DFT results

Task: estimate the hybrid DFT (HSE06) result for Cd2Zn2S3Te (#156).
Answer: unit cell volume 198.5 Å³ and number of formula units Z 1

Q: What does r2SCAN+U+rVV10 give for Bi2NiO5 (bismuth nickel oxide) (#15)?
A: The unit cell volume is 903.0 Å³ and the number of formula units Z is 8.

Task: estimate the DFT (r2SCAN) result for NbRu3 intermetallic (#139).
Answer: unit cell volume 116.8 Å³, number of atoms in the cell 8 and volume per atom 14.60 Å³

Task: estimate the PET-MAD-S 1.6 (machine-learned potential) result for Ga5AlP3N3 (P3m1).
Answer: unit cell volume (Z = 1) 186.6 Å³

Q: What does DFT (r2SCAN) give for Sn3Si7 (tin silicide) (#119)?
A: The unit cell volume is 480.5 Å³ and the number of formula units Z is 2.

Task: estimate the Tersoff (force field) result for C7Si (#156) (remark: doubtful: it relaxed to a cell whose proportions differ from the given one's by over 8%).
Answer: unit cell volume (8 atoms) 55.47 Å³

Q: What does DFT (PBE) give for CsBi intermetallic (#76)?
A: The unit cell volume is 493.0 Å³ and the number of atoms in the cell is 8.

Task: estimate the optB88-vdW result for Ge3Sn (#156).
Answer: unit cell volume 108.9 Å³, number of formula units Z 1 and volume per atom 27.24 Å³

Q: What does r2SCAN+U give for VWF6 (vanadium tungsten fluoride) (#148)?
A: The unit cell volume (hexagonal axes) is 326.4 Å³ and the number of formula units Z is 3.

Task: estimate the r2SCAN+rVV10 result for Cs6AgI5 (cesium silver iodide) (#164).
Answer: unit cell volume 552.6 Å³ and number of atoms in the cell 12

Q: What does DFT (PBEsol) give for CaOBr (#12) (remark: doubtful: two programs disagree under PBEsol)?
A: The unit cell volume (12 atoms) is 277.7 Å³.

Q: What does PET-MAD-S 1.6 (machine-learned potential) give for Hg3Be5S7Se (#156)?
A: The unit cell volume (Z = 1) is 298.0 Å³.

Q: What does DFT (r2SCAN) give for TbFe2Ge2 (terbium iron germanide) (#139)?
A: The unit cell volume (Z = 2) is 167.3 Å³.

Q: What does DFT (r2SCAN) give for Ca2ZnAs2 (calcium zinc arsenide) (#6)?
A: The unit cell volume is 1046 Å³ and the number of formula units Z is 9.

Task: estimate the DFT (r2SCAN) result for Ni4Si (nickel silicide) (#87).
Answer: unit cell volume 104.2 Å³, number of formula units Z 2 and volume per atom 10.42 Å³

Task: estimate the DFT (r2SCAN) result for SrMgPdCu (R3m).
Answer: unit cell volume (hexagonal axes) 278.4 Å³ and number of atoms in the cell 12

Q: What does PET-OMAD-S (machine-learned potential) give for Zr4Ga2BC (#10)?
A: The unit cell volume (Z = 1) is 135.3 Å³.

Task: estimate the optB88-vdW result for ScIn2Al3N6 (scandium indium aluminum nitride) (#157).
Answer: unit cell volume 157.4 Å³, number of atoms in the cell 12 and volume per atom 13.12 Å³

Task: estimate the PET-OMAD-S (machine-learned potential) result for VP (vanadium phosphide) (#109).
Answer: unit cell volume (Z = 4) 103.2 Å³ and volume per atom 12.90 Å³

Task: estimate the DFT (r2SCAN) result for Cs2Hg3C22 (cesium mercury carbide) (#10).
Answer: unit cell volume (Z = 1) 383.4 Å³

Q: What does r2SCAN+U give for Co2TeO6 (#163)?
A: The unit cell volume is 187.9 Å³ and the number of atoms in the cell is 18.

Task: estimate the optB86b-vdW result for ZrW2O8 (zirconium tungsten oxide) (#12).
Answer: unit cell volume (22 atoms) 324.5 Å³ and volume per atom 14.75 Å³

Q: What does PET-OMAD-S (machine-learned potential) give for BaPd2PAs (Cm)?
A: The unit cell volume (10 atoms) is 205.8 Å³.

Task: estimate the MS-B86bl result for SrYPb4 intermetallic (#119).
Answer: unit cell volume (12 atoms) 404.7 Å³ and volume per atom 33.72 Å³